Computed values

r2SCAN meta-GGA predicts that Y₂Pt₄ZnAl₃ [P4̄m2] has an absorption of a small sphere in water (400 to 700 nm) of 26 μm²/μm³ and an absorption of a small sphere in water (700 to 1350 nm) of 5.0 μm²/μm³. r2SCAN meta-GGA gives monoclinic Cu2GeS3 [Cc] (at 300 K) a median free path (heat carriers) of 140 nm, a median speed (heat carriers) of 2.7 km/s and a median lifetime (heat carriers) of 44 ps. r2SCAN+rVV10 gives Ba7SrAu3 [Cm] an electrons outside the atoms per formula unit of 0.02. rVV10 predicts that TiMo₃S₂Te₆ [Pm] has a lattice constant a of 6.144 Å, a lattice constant b of 3.523 Å and a lattice constant c of 13.96 Å. r2SCAN meta-GGA predicts that NaEr(SO₄)₂ [P2₁/m] has a shear modulus of 24.9 GPa, a Young's modulus of 62.7 GPa, a Poisson ratio of 0.26, a density of 4.23 g/cm³, a hydrostatic bulk modulus of 37.6 GPa and a universal anisotropy index of 3.4. When NaEr(SO4)2 (phase not stated) is measured, the density is 4.16 g/cm³ (X-ray density). r2SCAN+rVV10 predicts that SnSbTe [P4/nmm] has a density of 6.74 g/cm³, an energy above competing phases of 78 meV/atom, a cohesive energy of 3.03 eV/atom and a states at Fermi level of 0.39 per eV per atom. r2SCAN meta-GGA gives Ca₂RhO₃ [Immm] a volume of 12.9 Å³/atom. r2SCAN meta-GGA predicts that La₂Ir₂Ga [C2/c] has an elastic constant (C46) of 0.0 GPa.